r2SCAN gives ordered Ge₀.₅Si₀.₅O₂ in C2 a shear modulus of 34 GPa and a modulus of elasticity of 81 GPa.

r2SCAN predicts that Y₃IrPdAgIn₃ in P6̄ has a shear modulus of 38.2 GPa, a modulus of elasticity of 101 GPa, a Poisson's ratio ν of 0.32, a mass density of 8.52 g/cm^3, a B of 91.4 GPa and a universal anisotropy index (5G_V/GR + KV/KR − 6) of 0.67.

r2SCAN gives ordered Hf₀.₅Ti₀.₅As in P6₃mc a shear modulus of 77.6 GPa, a modulus of elasticity of 194 GPa, a Poisson's ratio ν of 0.25, a mass density of 8.42 g/cm^3, a B of 128 GPa and a universal anisotropy index (5G_V/GR + KV/KR − 6) of 0.69.

r2SCAN gives SrNi5Ge2 in Immm a shear modulus of 57.1 GPa, a modulus of elasticity of 148 GPa, a Poisson's ratio ν of 0.29, a mass density of 7.50 g/cm^3, a B of 118 GPa and a universal anisotropy index (5G_V/GR + KV/KR − 6) of 0.58.

r2SCAN gives SrIrGe2 in Cmcm a shear modulus of 32.6 GPa, a modulus of elasticity of 87.4 GPa, a Poisson's ratio ν of 0.34, a mass density of 8.29 g/cm^3, a B of 90.3 GPa and a universal anisotropy index (5G_V/GR + KV/KR − 6) of 0.42.

r2SCAN+U+rVV10 gives Co(PF6)2 in P-1 a shear modulus of 18.9 GPa, a modulus of elasticity of 46.8 GPa, a Poisson's ratio ν of 0.24, a mass density of 3.53 g/cm^3, a B of 28.1 GPa and a universal anisotropy index (5G_V/GR + KV/KR − 6) of 0.83.

r2SCAN gives BaLaZnRuO6 in P1 a shear modulus of 58.8 GPa, a modulus of elasticity of 156 GPa, a Poisson's ratio ν of 0.33, a mass density of 6.99 g/cm^3, a B of 150 GPa and a universal anisotropy index (5G_V/GR + KV/KR − 6) of 0.45.

r2SCAN predicts that Ta₃AsS₃ in P6₃/m has a shear modulus of 56.9 GPa, a modulus of elasticity of 144 GPa, a Poisson's ratio ν of 0.27, a mass density of 8.50 g/cm^3, a B of 102 GPa and a universal anisotropy index (5G_V/GR + KV/KR − 6) of 0.48.

r2SCAN gives Y₂Ni₂Ir₅ in R3̄m a shear modulus of 84.0 GPa, a modulus of elasticity of 224 GPa, a Poisson's ratio ν of 0.33, a mass density of 14.2 g/cm^3, a B of 221 GPa and a universal anisotropy index (5G_V/GR + KV/KR − 6) of 0.31.

r2SCAN+rVV10 predicts that K₂ThSnTe₄ in P2/m has a shear modulus of 17.2 GPa, a modulus of elasticity of 43.2 GPa, a Poisson's ratio ν of 0.26, a mass density of 5.27 g/cm^3, a B of 29.0 GPa and a universal anisotropy index (5G_V/GR + KV/KR − 6) of 1.3.

r2SCAN predicts that Lu3Ge4 in Cmcm has a shear modulus of 57.6 GPa, a modulus of elasticity of 141 GPa, a Poisson's ratio ν of 0.23, a mass density of 9.37 g/cm^3, a B of 85.8 GPa and a universal anisotropy index (5G_V/GR + KV/KR − 6) of 0.14.

r2SCAN gives Y₂Zn₁₅Ga₂ in R3̄m a shear modulus of 62.8 GPa, a modulus of elasticity of 154 GPa, a Poisson's ratio ν of 0.22, a mass density of 7.24 g/cm^3, a B of 92.7 GPa and a universal anisotropy index (5G_V/GR + KV/KR − 6) of 0.04.

r2SCAN gives Sr₂PtGe₂ in C2/m a shear modulus of 30.1 GPa, a modulus of elasticity of 76.5 GPa, a Poisson's ratio ν of 0.27, a mass density of 6.63 g/cm^3, a B of 53.5 GPa and a universal anisotropy index (5G_V/GR + KV/KR − 6) of 0.43.

r2SCAN predicts that D022-MgAl₃ has a shear modulus of 40.4 GPa, a modulus of elasticity of 103 GPa, a Poisson's ratio ν of 0.27, a mass density of 2.52 g/cm^3, a B of 74.1 GPa and a universal anisotropy index (5G_V/GR + KV/KR − 6) of 0.13.

r2SCAN predicts that AgRu₂(P₂O₇)₂ in P1̄ has a shear modulus of 34.5 GPa, a modulus of elasticity of 89.8 GPa, a Poisson's ratio ν of 0.30, a mass density of 4.23 g/cm^3, a B of 61.1 GPa and a universal anisotropy index (5G_V/GR + KV/KR − 6) of 4.2.

r2SCAN predicts that Zn₂Ga₄Al₅ in P1̄ has a shear modulus of 17.8 GPa, a modulus of elasticity of 49.2 GPa, a Poisson's ratio ν of 0.38, a mass density of 4.91 g/cm^3, a B of 67.9 GPa and a universal anisotropy index (5G_V/GR + KV/KR − 6) of 1.5.

r2SCAN+U predicts that Y₂CuGe₄O₁₂ in P1̄ has a shear modulus of 44 GPa and a modulus of elasticity of 115 GPa.

r2SCAN gives Ca₂FeAlPO₃ in P4/nmm a shear modulus of 75.5 GPa, a modulus of elasticity of 184 GPa, a Poisson's ratio ν of 0.22, a mass density of 3.92 g/cm^3, a B of 107 GPa and a universal anisotropy index (5G_V/GR + KV/KR − 6) of 0.62.

r2SCAN gives ZnGa2TeO6 in C2/c a shear modulus of 46.6 GPa, a modulus of elasticity of 123 GPa, a Poisson's ratio ν of 0.31, a mass density of 5.90 g/cm^3, a B of 107 GPa and a universal anisotropy index (5G_V/GR + KV/KR − 6) of 0.65.

r2SCAN+U gives NiSiF6 in R-3 a shear modulus of 46.2 GPa, a modulus of elasticity of 103 GPa, a Poisson's ratio ν of 0.11, a mass density of 3.86 g/cm^3, a B of 39.5 GPa and a universal anisotropy index (5G_V/GR + KV/KR − 6) of 2.7.

r2SCAN gives ordered Zr₀.₈Ti₀.₂N in I4/m a shear modulus of 158 GPa and a modulus of elasticity of 395 GPa.

r2SCAN predicts that Ba(NO₃)Cl in Pnma has a shear modulus of 16.1 GPa, a modulus of elasticity of 42.1 GPa, a Poisson's ratio ν of 0.31, a mass density of 3.94 g/cm^3, a B of 35.3 GPa and a universal anisotropy index (5G_V/GR + KV/KR − 6) of 0.46. Measurements on it find a density of 4.64 g/cm³ (X-ray density, X-ray diffraction).

r2SCAN+U+rVV10 predicts that Cu₃Si₄O₁₀(OH)₂ in P1̄ has a shear modulus of 35 GPa and a modulus of elasticity of 87 GPa.

r2SCAN gives Ca₂YO₃ in Immm a shear modulus of 88 GPa and a modulus of elasticity of 217 GPa.